Computed values

rev-vdW-DF2 run on TiMo2Al2 [P4/mbm], (1 0 0) face, 6.7 Å thin film finished: work function φ = 4.39 eV
r2SCAN+rVV10 run on SrPtIn [Pnma], (112) surface finished: work function φ = 3.33 eV
r2SCAN run on YTi2Al4 [I4/mmm], (1 0 1) face, 2 Al termination above Ti finished: work function φ = 4.48 eV
r2SCAN run on TiMo5Si2 [P-4m2], (1 1 0) face, 2 Mo termination above TiMo finished: work function φ = 3.92 eV
rev-vdW-DF2 run on Ti2RuSi2, (100) surface slab, with a thickness of about 9 Å, orientation given in the ordered crystal's own axes finished: work function φ = 4.52 eV
PBEsol run on Y3PtIn3Sn2 [P-62m], (10-10) face, 19.5 Å thin film finished: work function φ = 3.44 eV
r2SCAN run on ThRu2Ge2 [I4/mmm], (105) surface finished: work function φ = 3.71 eV
r2SCAN run on L12 MgAg3 [Pm-3m], (111) surface finished: work function φ = 4.29 eV
r2SCAN+rVV10 run on Ba5Bi2P [C2/c], (1 0 0) face, Ba termination above Ba and Bi finished: work function φ = 2.30 eV
HSE06 run on HfZrTaS6, two-dimensional structure, isotropic in-plane strain of +1.2% (remark: doubtful) finished: work function φ = 5.21 eV
r2SCAN run on MnRu3 [P63/mmc], (0001) face finished: work function φ = 4.80 eV
r2SCAN run on AuAg4Al [Cmmm], (0 1 0) face, 6.3 Å thin film (remark: doubtful: the k-mesh, or the interpolation on it, may be too coarse) finished: work function φ = 4.38 eV
r2SCAN run on Ti3Si2 [P4/mbm], (2 2 1) face finished: work function φ = 4.23 eV
r2SCAN run on V2B [I4/m], (121) surface finished: work function φ = 4.45 eV
r2SCAN run on YbPdAl [Pnma], (101) surface, ending in YbPd over Yb finished: work function φ = 2.97 eV
r2SCAN run on TiTa [P4/nmm], (0 0 1) face, 12.9 Å thin film finished: work function φ = 3.25 eV
r2SCAN run on A15 Mo3Ir, (3 1 0) face finished: work function φ = 4.40 eV
r2SCAN run on Sc2Fe3Al [P63/mmc], (10-10) face finished: work function φ = 3.61 eV
MS-B86bl run on Pd2In [Pnma], (0 1 0) face, 6.3 Å thin film finished: work function φ = 4.38 eV
optB88-vdW run on V2Ir3Zn [P4/mmm], (1 1 0) face, 7.9 Å thin film finished: work function φ = 5.22 eV
r2SCAN run on SmOs4B4 [P42/n], (1 0 0) face, a half-occupied layer of Sm termination above Os finished: work function φ = 3.63 eV
r2SCAN run on MnFe3B4 [Pmm2], (0 0 1) face, Fe termination above B, B, Fe and Mn finished: work function φ = 4.53 eV
r2SCAN run on Ba3AlO5 [I4/mcm], (110) surface, ending in 2 O over Ba2Al2O4 finished: work function φ = 5.71 eV
r2SCAN run on Sr3MgIn [Cmcm], (0 1 0) face, 11.0 Å thin film finished: work function φ = 2.53 eV